* Ba3P14(10-1)/BaAgSb(10-12) heterojunction: r²SCAN+rVV10 with HSE06 band edges VBO (Ba3P14 − BaAgSb) -2.15 eV, CBO (Ba3P14 − BaAgSb) -0.07 eV
* Ti2FeAl2 in I41/amd: DFT-r2SCAN plasma frequency 1.47 eV, RMS Fermi velocity 2.54 ×10⁵ m/s, product of electrical resistivity ρ and carrier mean free path λ 60.4 ×10⁻¹⁶ Ω m², smallest principal plasma frequency 0.93 eV, maximum plasma frequency 1.68 eV, ρλ along the most favorable axis 48.2 ×10⁻¹⁶ Ω m²
* YTi2N3 in P-3m1: rev-vdW-DF2 atomic volume 11 Å³ per atom
* Ga2Mg6Sr in P4/mmm, #123: DFT-r2SCAN ħω_p (intraband, unscreened) 5.35 eV, minimum Drude plasma frequency over polarization directions 5.29 eV, energy of the lowest-lying plasmon 11.47 eV, localized surface plasmon resonance quality factor −ε1/ε2 at 633 nm 0.71, total solar absorptance of an opaque surface 26 %, T_vis of a 10 nm film 21 %
* Mo4Nb3Ta3W4 in Cmmm, #65: DFT-HSE06 (remark: doubtful: it includes the strain energy of another functional's geometry) formation energy per atom -0.1 eV/atom
* C2InLiO6 in R-3, #148: DFT-r2SCAN ΔE(VB1–VB2) 0.01 eV
* Np2Zr2O5Se2 in I4/mmm: DFT-r2SCAN Np spin moment magnitude (with SOC) 3.40 μ_B, total spin moment (SOC included) 7.76 μB per formula unit
* C8H2ClIN2S2Se2 in Pc, #7: r²SCAN+rVV10 shifted to the HSE06 gap theoretical energy difference ΔE (absorption onset minus band gap) 0.35 eV, direct absorption edge (α = 10 μm⁻¹) 2.40 eV, α at 589 nm (direct transitions only) 0.00 per μm, photovoltaic efficiency limit of a 0.5 μm film from direct optical transitions 12.2 %
* BRh in P63/mmc, #194, free carriers (electrons): HSE06+SOC highest power factor normalised by the relaxation time at room temperature 0.0043 ×10¹⁰ W/(m K² s), highest power factor normalised by the relaxation time at 600 K 0.00099 ×10¹⁰ W/(m K² s), highest power factor normalised by the relaxation time at 900 K 0.011 ×10¹⁰ W/(m K² s)
* S2Ti in P63mc, #186: r²SCAN+rVV10 average volume of titanium atoms by Bader partitioning 8.6 Å³, average volume of sulfur atoms by Bader partitioning 25.2 Å³
* AgGaCl4 in I-4: r²SCAN+rVV10 electron mass m* in the basal (ab) plane 0.48 m_e, conduction-band effective mass along c 0.47 m_e
* Ba4Ge3O10 in I4/mmm, #139, uniaxial [110] strain of +1.5%, laterally clamped: DFT-HSE06 (remark: without LO-TO splitting) highest optical phonon frequency at Γ 624 cm^-1